GGA-PBE predicts that La2ThN3 (P-3m1) has an average volume per atom of 18 Å³/atom.

GGA-PBE predicts that rhombohedral NiBa2TeO6 (R-3m) has a largest site-resolved magnetic moment of 1.46 Bohr magnetons, a J_s of 0.00 T and an energy advantage of parallel spin alignment over the best alternative arrangement of -50 meV per magnetic atom.